DFT results

AlWO₄ (C2/m), N atom occupying an O lattice site, site 4i at 0.39 0 0.22 by r²SCAN with HSE06 band edges -> ZPL energy for hole capture by the -1 charge state 1.51 eV, E_rel (h⁺ capture at q = -1) 0.88 eV, classical energy barrier for hole capture by multiphonon emission at charge -1 0.11 eV, photoluminescence peak energy for radiative recombination of a valence-band hole with the defect in charge state -1 0.63 eV
BiB₃O₆ (Pca2₁), F atom occupying an O lattice site, site 4a at 0.21 0.31 0.54 by r²SCAN with HSE06 band edges (remark: further charges may be stable) -> ZPL energy for hole capture by the 0 charge state 4.19 eV, E_rel (h⁺ capture at q = 0) 1.08 eV, average phonon energy ⟨ħω⟩ for hole trapping at a defect of charge 0 73 meV, classical energy barrier for hole capture by multiphonon emission at charge 0 2.23 eV, photoluminescence peak energy for radiative recombination of a valence-band hole with the defect in charge state 0 3.11 eV, emission FWHM at room temperature for hole capture in charge state 0 0.70 eV
SrY₂Si₃O₁₀ (P1̄), vacant Sr site by r²SCAN with HSE06 band edges -> zero-phonon transition energy for electron capture by the q = -1 defect 4.95 eV, Franck-Condon shift dFC for capture of an electron by a center of charge -1 1.40 eV, average phonon energy for electron capture in charge state -1 69 meV, lower bound on the electron–phonon coupling strength (Huang–Rhys S) for electron capture at defect charge -1 20.3, classical CC-diagram barrier to nonradiative electron trapping by a defect of charge -1 2.24 eV, emission maximum assuming radiative electron capture by a center of charge -1 3.55 eV
KTaP2O6(P2O7) (P212121), Tm on K's site by r²SCAN with HSE06 band edges (remark: further charges may be stable) -> ZPL energy for hole capture by the +1 charge state 3.79 eV, E_rel (h⁺ capture at q = +1) 0.99 eV, average phonon energy ⟨ħω⟩ for hole trapping at a defect of charge +1 112 meV, lower bound on the electron–phonon coupling strength (Huang–Rhys S) for hole capture at defect charge +1 8.9, classical energy barrier for hole capture by multiphonon emission at charge +1 1.98 eV, photoluminescence peak energy for radiative recombination of a valence-band hole with the defect in charge state +1 2.80 eV
ZnTe (F4̄3m), Ni atom occupying a Zn lattice site by r²SCAN+rVV10 with HSE06 band edges -> zero-phonon transition energy for electron capture by the q = 0 defect 1.20 eV, Franck-Condon shift dFC for capture of an electron by a center of charge 0 0.18 eV, average phonon energy for electron capture in charge state 0 17 meV, lower bound on the electron–phonon coupling strength (Huang–Rhys S) for electron capture at defect charge 0 10.3, classical CC-diagram barrier to nonradiative electron trapping by a defect of charge 0 1.49 eV, emission maximum assuming radiative electron capture by a center of charge 0 1.03 eV
Sr₂(CN₂)Cl₂ (C2/m), O atom occupying a N lattice site by r²SCAN with HSE06 band edges (remark: further charges may be stable) -> ZPL energy for hole capture by the 0 charge state 3.69 eV, E_rel (h⁺ capture at q = 0) 2.46 eV, average phonon energy ⟨ħω⟩ for hole trapping at a defect of charge 0 84 meV, lower bound on the electron–phonon coupling strength (Huang–Rhys S) for hole capture at defect charge 0 29.4, classical energy barrier for hole capture by multiphonon emission at charge 0 0.15 eV, photoluminescence peak energy for radiative recombination of a valence-band hole with the defect in charge state 0 1.23 eV
DyPS₄ (I4₁/acd), As atom occupying a S lattice site, site 32g at 0.09 0.11 0.0 by r²SCAN with HSE06 band edges (remark: further charges may be stable) -> zero-phonon transition energy for electron capture by the q = 0 defect 1.71 eV, Franck-Condon shift dFC for capture of an electron by a center of charge 0 0.98 eV, average phonon energy for electron capture in charge state 0 27 meV, lower bound on the electron–phonon coupling strength (Huang–Rhys S) for electron capture at defect charge 0 37.0, classical CC-diagram barrier to nonradiative electron trapping by a defect of charge 0 0.14 eV, emission maximum assuming radiative electron capture by a center of charge 0 0.73 eV
Cu₂Al₂Te₃S (C2), interstitial H atom by r²SCAN+rVV10 with HSE06 band edges -> zero-phonon transition energy for electron capture by the q = +1 defect 1.22 eV, Franck-Condon shift dFC for capture of an electron by a center of charge +1 1.17 eV
HfMo2O8 (P-31c), interstitial H by r²SCAN+rVV10 with HSE06 band edges -> ZPL energy for hole capture by the 0 charge state 3.81 eV, average phonon energy ⟨ħω⟩ for hole trapping at a defect of charge 0 89 meV, photoluminescence peak energy for radiative recombination of a valence-band hole with the defect in charge state 0 2.90 eV, emission FWHM at room temperature for hole capture in charge state 0 0.69 eV
AgAl₃As₂Te₂ (P4̄m2), As-on-Te antisite defect by r²SCAN+rVV10 with HSE06 band edges -> ZPL energy for hole capture by the -1 charge state 0.86 eV, E_rel (h⁺ capture at q = -1) 0.17 eV, average phonon energy ⟨ħω⟩ for hole trapping at a defect of charge -1 24 meV, classical energy barrier for hole capture by multiphonon emission at charge -1 0.73 eV, photoluminescence peak energy for radiative recombination of a valence-band hole with the defect in charge state -1 0.70 eV, emission FWHM at room temperature for hole capture in charge state -1 0.23 eV
rock-salt PbTe (Fm-3m), O on Te's site by r²SCAN+rVV10 with HSE06 band edges -> ZPL energy for hole capture by the -2 charge state 0.80 eV, E_rel (h⁺ capture at q = -2) 0.39 eV, average phonon energy ⟨ħω⟩ for hole trapping at a defect of charge -2 10 meV, lower bound on the electron–phonon coupling strength (Huang–Rhys S) for hole capture at defect charge -2 37.5, classical energy barrier for hole capture by multiphonon emission at charge -2 0.11 eV, photoluminescence peak energy for radiative recombination of a valence-band hole with the defect in charge state -2 0.41 eV
Tb₃CuSiSe₇ (P6₃), vacant Si site by r²SCAN with HSE06 band edges (remark: further charges may be stable) -> ZPL energy for hole capture by the -4 charge state 1.37 eV, E_rel (h⁺ capture at q = -4) 0.14 eV, average phonon energy ⟨ħω⟩ for hole trapping at a defect of charge -4 14 meV, lower bound on the electron–phonon coupling strength (Huang–Rhys S) for hole capture at defect charge -4 9.9, classical energy barrier for hole capture by multiphonon emission at charge -4 2.71 eV, photoluminescence peak energy for radiative recombination of a valence-band hole with the defect in charge state -4 1.23 eV
Li3NbO4 (I-43m), interstitial Li by DD-RSH-CAM (remark: further charges may be stable) -> ZPL energy for hole capture by the 0 charge state 5.83 eV, E_rel (h⁺ capture at q = 0) 1.24 eV, average phonon energy ⟨ħω⟩ for hole trapping at a defect of charge 0 82 meV, lower bound on the electron–phonon coupling strength (Huang–Rhys S) for hole capture at defect charge 0 15.2, classical energy barrier for hole capture by multiphonon emission at charge 0 4.24 eV, photoluminescence peak energy for radiative recombination of a valence-band hole with the defect in charge state 0 4.59 eV
wurtzite-derived Mg₂SbN₃ (Cmc2₁), Sb-on-N antisite defect, site 8b at 0.16 0.17 0.39 by r²SCAN with HSE06 band edges (remark: further charges may be stable) -> zero-phonon transition energy for electron capture by the q = +2 defect 1.47 eV, Franck-Condon shift dFC for capture of an electron by a center of charge +2 1.31 eV, average phonon energy for electron capture in charge state +2 32 meV, lower bound on the electron–phonon coupling strength (Huang–Rhys S) for electron capture at defect charge +2 41.0, classical CC-diagram barrier to nonradiative electron trapping by a defect of charge +2 0.00 eV
La2Zn2O5 (Pnma), O vacancy, site 8d at 0.21 0.52 0.29 by r²SCAN with HSE06 band edges (remark: further charges may be stable) -> ZPL energy for hole capture by the 0 charge state 2.08 eV, E_rel (h⁺ capture at q = 0) 1.57 eV, average phonon energy ⟨ħω⟩ for hole trapping at a defect of charge 0 22 meV, lower bound on the electron–phonon coupling strength (Huang–Rhys S) for hole capture at defect charge 0 70.9, classical energy barrier for hole capture by multiphonon emission at charge 0 0.04 eV
PbUO₄ (Pbcm), U-on-Pb antisite defect by r²SCAN with HSE06 band edges (remark: further charges may be stable) -> zero-phonon transition energy for electron capture by the q = +3 defect 1.59 eV, Franck-Condon shift dFC for capture of an electron by a center of charge +3 0.59 eV, average phonon energy for electron capture in charge state +3 45 meV, lower bound on the electron–phonon coupling strength (Huang–Rhys S) for electron capture at defect charge +3 13.2, classical CC-diagram barrier to nonradiative electron trapping by a defect of charge +3 0.42 eV, emission maximum assuming radiative electron capture by a center of charge +3 1.00 eV
Al₄CO₄ (Cmc2₁), Mg atom occupying an Al lattice site, site 4a at 0 0.06 0 by r²SCAN with HSE06 band edges (remark: further charges may be stable) -> zero-phonon transition energy for electron capture by the q = 0 defect 2.58 eV, Franck-Condon shift dFC for capture of an electron by a center of charge 0 0.88 eV, average phonon energy for electron capture in charge state 0 78 meV, lower bound on the electron–phonon coupling strength (Huang–Rhys S) for electron capture at defect charge 0 11.2, classical CC-diagram barrier to nonradiative electron trapping by a defect of charge 0 0.83 eV, emission maximum assuming radiative electron capture by a center of charge 0 1.70 eV
AgZnAsO4 (I-4), Si on As's site by r²SCAN with HSE06 band edges (remark: further charges may be stable) -> zero-phonon transition energy for electron capture by the q = 0 defect 1.37 eV, Franck-Condon shift dFC for capture of an electron by a center of charge 0 0.79 eV, average phonon energy for electron capture in charge state 0 56 meV, classical CC-diagram barrier to nonradiative electron trapping by a defect of charge 0 0.10 eV, emission maximum assuming radiative electron capture by a center of charge 0 0.58 eV, FWHM at room temperature of the luminescence from electron capture by a centre of charge 0 0.56 eV
NaAgZnF₄ (Imma), vacant F site, site 8i at 0.23 0.25 0.04 by r²SCAN with HSE06 band edges -> ZPL energy for hole capture by the -1 charge state 2.58 eV
CaMgSi₂O₆ (C2/c), N atom occupying an O lattice site, site 8f at 0.15 0.49 0.43 by r²SCAN with HSE06 band edges -> zero-phonon transition energy for electron capture by the q = 0 defect 3.65 eV, Franck-Condon shift dFC for capture of an electron by a center of charge 0 1.41 eV, average phonon energy for electron capture in charge state 0 84 meV, lower bound on the electron–phonon coupling strength (Huang–Rhys S) for electron capture at defect charge 0 16.7, classical CC-diagram barrier to nonradiative electron trapping by a defect of charge 0 0.89 eV, emission maximum assuming radiative electron capture by a center of charge 0 2.24 eV
ZrTiO₄ (P2/c), vacant O site, site 4g at 0.24 0.08 0.59 by r²SCAN with HSE06 band edges (remark: further charges may be stable) -> ZPL energy for hole capture by the +1 charge state 3.68 eV, E_rel (h⁺ capture at q = +1) 0.83 eV, average phonon energy ⟨ħω⟩ for hole trapping at a defect of charge +1 61 meV, lower bound on the electron–phonon coupling strength (Huang–Rhys S) for hole capture at defect charge +1 13.5, classical energy barrier for hole capture by multiphonon emission at charge +1 2.46 eV, photoluminescence peak energy for radiative recombination of a valence-band hole with the defect in charge state +1 2.85 eV
KAgO (I4/mmm), Nd atom occupying an Ag lattice site by r²SCAN with HSE06 band edges (remark: further charges may be stable) -> ZPL energy for hole capture by the +1 charge state 1.58 eV, E_rel (h⁺ capture at q = +1) 0.82 eV, average phonon energy ⟨ħω⟩ for hole trapping at a defect of charge +1 16 meV, lower bound on the electron–phonon coupling strength (Huang–Rhys S) for hole capture at defect charge +1 50.4, classical energy barrier for hole capture by multiphonon emission at charge +1 0.18 eV, photoluminescence peak energy for radiative recombination of a valence-band hole with the defect in charge state +1 0.76 eV
Na₂Ca₃B₅O₈(SO₄)₂(OH)₂Cl (C2/c), Li atom occupying a Ca lattice site, site 4e at 0 0.39 0.25 by r²SCAN with HSE06 band edges (remark: further charges may be stable) -> zero-phonon transition energy for electron capture by the q = 0 defect 5.56 eV, Franck-Condon shift dFC for capture of an electron by a center of charge 0 1.58 eV, average phonon energy for electron capture in charge state 0 107 meV, lower bound on the electron–phonon coupling strength (Huang–Rhys S) for electron capture at defect charge 0 14.7, classical CC-diagram barrier to nonradiative electron trapping by a defect of charge 0 2.51 eV, emission maximum assuming radiative electron capture by a center of charge 0 3.98 eV
cubic diamond (C), substitutional In dopant by DD-RSH-CAM -> zero-phonon transition energy for electron capture by the q = 0 defect 3.75 eV, average phonon energy for electron capture in charge state 0 137 meV
scheelite ZrGeO₄, Ge-on-Zr antisite defect by r²SCAN with HSE06 band edges (remark: further charges may be stable) -> ZPL energy for hole capture by the -2 charge state 3.48 eV, E_rel (h⁺ capture at q = -2) 1.16 eV, average phonon energy ⟨ħω⟩ for hole trapping at a defect of charge -2 53 meV, lower bound on the electron–phonon coupling strength (Huang–Rhys S) for hole capture at defect charge -2 21.9, classical energy barrier for hole capture by multiphonon emission at charge -2 1.17 eV, photoluminescence peak energy for radiative recombination of a valence-band hole with the defect in charge state -2 2.33 eV
Li₇NbO₆ (R3), Cl atom occupying an O lattice site, site 9b at 0.05 0.35 0.93 by r²SCAN with HSE06 band edges (remark: further charges may be stable; The perfect crystal gains by a distortion that a defect or a carrier set off in another calculation, so it is probably unstable at 0 K, and these numbers are for the undistorted form) -> ZPL energy for hole capture by the 0 charge state 4.38 eV, E_rel (h⁺ capture at q = 0) 1.04 eV, average phonon energy ⟨ħω⟩ for hole trapping at a defect of charge 0 83 meV, lower bound on the electron–phonon coupling strength (Huang–Rhys S) for hole capture at defect charge 0 12.5, photoluminescence peak energy for radiative recombination of a valence-band hole with the defect in charge state 0 3.34 eV
NaBa₄Sb₃O₁₂ (Im3̄m), Na-on-Ba antisite defect by r²SCAN with HSE06 band edges (remark: further charges may be stable) -> zero-phonon transition energy for electron capture by the q = 0 defect 2.79 eV, Franck-Condon shift dFC for capture of an electron by a center of charge 0 0.98 eV, average phonon energy for electron capture in charge state 0 56 meV, lower bound on the electron–phonon coupling strength (Huang–Rhys S) for electron capture at defect charge 0 17.3, classical CC-diagram barrier to nonradiative electron trapping by a defect of charge 0 0.84 eV, emission maximum assuming radiative electron capture by a center of charge 0 1.81 eV
MgZnSe₂ (Pmn2₁), Co atom occupying a Mg lattice site by r²SCAN+rVV10 with HSE06 band edges -> ZPL energy for hole capture by the -1 charge state 2.68 eV, E_rel (h⁺ capture at q = -1) 0.25 eV, average phonon energy ⟨ħω⟩ for hole trapping at a defect of charge -1 28 meV, lower bound on the electron–phonon coupling strength (Huang–Rhys S) for hole capture at defect charge -1 9.0, classical energy barrier for hole capture by multiphonon emission at charge -1 5.96 eV, photoluminescence peak energy for radiative recombination of a valence-band hole with the defect in charge state -1 2.44 eV
SrMgB₂O₅ (P2₁/c), Li atom occupying a Sr lattice site by r²SCAN with HSE06 band edges (remark: further charges may be stable) -> zero-phonon transition energy for electron capture by the q = 0 defect 4.68 eV, Franck-Condon shift dFC for capture of an electron by a center of charge 0 1.37 eV, average phonon energy for electron capture in charge state 0 86 meV, classical CC-diagram barrier to nonradiative electron trapping by a defect of charge 0 1.99 eV, emission maximum assuming radiative electron capture by a center of charge 0 3.30 eV, FWHM at room temperature of the luminescence from electron capture by a centre of charge 0 0.84 eV
columbite-type MgV2O6 (Pbcn), interstitial O by r²SCAN with HSE06 band edges (remark: further charges may be stable) -> zero-phonon transition energy for electron capture by the q = +1 defect 2.01 eV, Franck-Condon shift dFC for capture of an electron by a center of charge +1 1.08 eV, average phonon energy for electron capture in charge state +1 69 meV, lower bound on the electron–phonon coupling strength (Huang–Rhys S) for electron capture at defect charge +1 15.5, classical CC-diagram barrier to nonradiative electron trapping by a defect of charge +1 0.20 eV, emission maximum assuming radiative electron capture by a center of charge +1 0.94 eV
red ZnP₂, interstitial H atom by r²SCAN with HSE06 band edges -> ZPL energy for hole capture by the -1 charge state 1.08 eV, E_rel (h⁺ capture at q = -1) 0.17 eV, average phonon energy ⟨ħω⟩ for hole trapping at a defect of charge -1 65 meV, lower bound on the electron–phonon coupling strength (Huang–Rhys S) for hole capture at defect charge -1 2.7, classical energy barrier for hole capture by multiphonon emission at charge -1 1.18 eV, photoluminescence peak energy for radiative recombination of a valence-band hole with the defect in charge state -1 0.91 eV
LaNbO₄ (I4₁/a), native La interstitial by r²SCAN with HSE06 band edges -> ZPL energy for hole capture by the +2 charge state 3.50 eV, E_rel (h⁺ capture at q = +2) 1.15 eV, photoluminescence peak energy for radiative recombination of a valence-band hole with the defect in charge state +2 2.35 eV, emission FWHM at room temperature for hole capture in charge state +2 0.69 eV